Calculated properties

When MgSb$_{2}$Te$_{4}$ (R$\bar{3}$m) is calculated with r²SCAN+rVV10, the V/N is 31.2 Å³ per atom.